At the r2SCAN shifted to the HSE06 gap level, Zn3LaAs3 (Ama2, no. 40) shows a theoretical onset above band gap of 0.83 eV, an onset of direct absorption at 10 per μm of 2.08 eV, a direct absorption at 589 nm of 11 per μm and an efficiency of an ideal solar cell 0.5 μm thick by direct absorption of 10.1 %.
At the r2SCAN+rVV10 shifted to the HSE06 gap level, ordered Rb0.5K1.5AuSb (Pm, no. 6) shows a theoretical onset above band gap of 0.43 eV, an onset of direct absorption at 10 per μm of 2.36 eV, a direct absorption at 589 nm of 1.9 per μm and an efficiency of an ideal solar cell 0.5 μm thick by direct absorption of 20.7 %.
According to r2SCAN+rVV10 shifted to the HSE06 gap, CuI2Br4 (P1, no. 1) has a theoretical onset above band gap of 0.18 eV, an onset of direct absorption at 10 per μm of 1.11 eV and an efficiency of an ideal solar cell 0.5 μm thick by direct absorption of 25.8 %.
At the r2SCAN+rVV10 shifted to the HSE06 gap level, ordered Ba3Sb1.5P0.5 (P21/c, no. 14) shows a theoretical onset above band gap of 0.16 eV, an onset of direct absorption at 10 per μm of 1.96 eV, a direct absorption at 589 nm of 15 per μm and an efficiency of an ideal solar cell 0.5 μm thick by direct absorption of 28.6 %.
According to r2SCAN+rVV10 shifted to the HSE06 gap, SrYCuTe3 (Cmcm) has a theoretical onset above band gap of 0.65 eV, an onset of direct absorption at 10 per μm of 2.89 eV, a direct absorption at 589 nm of 2.1 per μm and an efficiency of an ideal solar cell 0.5 μm thick by direct absorption of 17.1 %.
According to r2SCAN+rVV10 shifted to the HSE06 gap, CsBrCl (I4/mmm, no. 139) has a theoretical onset above band gap of 0.00 eV, an onset of direct absorption at 10 per μm of 3.31 eV, a direct absorption at 589 nm of 0.00 per μm and an efficiency of an ideal solar cell 0.5 μm thick by direct absorption of 2.3 %.
At the r2SCAN+rVV10 shifted to the HSE06 gap level, SnHgTl2I4 (C2/m, no. 12) shows a theoretical onset above band gap of 0.33 eV, an onset of direct absorption at 10 per μm of 2.87 eV, a direct absorption at 589 nm of 0.92 per μm and an efficiency of an ideal solar cell 0.5 μm thick by direct absorption of 17.6 %.
At the r2SCAN shifted to the HSE06 gap+SOC level, K2AcBiS4 (P2/m) shows a theoretical onset above band gap of 0.21 eV, an onset of direct absorption at 10 per μm of 2.83 eV, a direct absorption at 589 nm of 0.00 per μm and an efficiency of an ideal solar cell 0.5 μm thick by direct absorption of 12.1 %.